Simulation summary

Compound  Space group  System  Method  Remark  Result
tetragonal Li5BaAu  #123  -  r²SCAN+rVV10  -  maximum zone-center phonon frequency without the nonanalytic correction 392 cm-1; minimum optical vibrational frequency 17 cm-1; Ba vibrational wavenumber (in phase with its own images) 39 cm-1
hexagonal Y2Ni2I  #194  -  r²SCAN+rVV10  -  mass density 6.16 g/cm³; energy relative to the most stable decomposition products 2 meV/atom; crystal binding energy relative to isolated atoms 4.71 eV atom⁻¹; Fermi-level density of states 0.84 per eV per atom
monoclinic Sc2Zr3Si4  #14  -  PBE  -  magnetization M 0.00 μB/atom
cubic WNb  #221  -  PW91  doubtful  average electron speed at the Fermi level 7.920 10⁵ m/s
cubic La3Cd  #221  ISPIN = 1  r2SCAN  -  incompressibility 37 GPa
monoclinic iron sesquioxide  #5  -  r²SCAN+U  -  energy of the FM state above the lowest magnetic order (collinear or noncollinear) 241 meV per magnetic atom
monoclinic ordered Rb0.5K0.5Br3  #10  -  HSE06  -  calculated lowest direct bandgap 3.39 eV
cubic BiRhS  #198  -  PBE  -  mean atomic volume 20.0 Å^3/atom
hexagonal Gd3Si5B  #189  -  PBE  -  modulus of rigidity 39 GPa; modulus of elasticity 104 GPa
BAlP2  P-4m2  -  AM05  -  mean atomic volume 15.9 Å^3/atom
cubic ThRhAs  #216  -  r²SCAN+rVV10  -  modulus of rigidity 35 GPa; modulus of elasticity 96 GPa
monoclinic disodium tin trioxide  #12  -  r²SCAN, of the electrons alone, at long wavelengths  -  optical birefringence 0.138; index of refraction 1.792
tetragonal SrMnCmO4  #107  -  r2SCAN  -  mean atomic volume 13.0 Å^3/atom
trigonal TiHfCN  #156  -  PET-MAD-S 1.6 (machine-learned potential)  -  mean atomic volume 11.0 Å^3/atom
NiAs-type titanium(II) selenide  #194  -  PBE  -  modulus of rigidity 69 GPa; modulus of elasticity 173 GPa
tetragonal In2AlN3  #119  -  PBEsol  -  mean atomic volume 13.6 Å^3/atom